When InN (indium(III) nitride) (space group F-43m) is calculated with LDA, the volume of the unit cell (Z = 4) is 120.0 Å³.
We ran r²SCAN on HfNbO4 (space group Pmmn) and found that its unit-cell volume (Z = 2) is 130.1 Å³ and its volume per atom is 10.84 Å³.
When RbRhF$_{6}$ (space group R-3) is calculated with r²SCAN, the cell volume V (hexagonal axes) is 373.2 Å³, the number of formula units Z is 3 and the volume per atom is 15.55 Å³.
When monazite-type cerium orthovanadate (space group P2$_{1}$/c) is calculated with r2SCAN+U, the unit cell volume is 326.2 Å³ and the number of atoms in the cell is 24.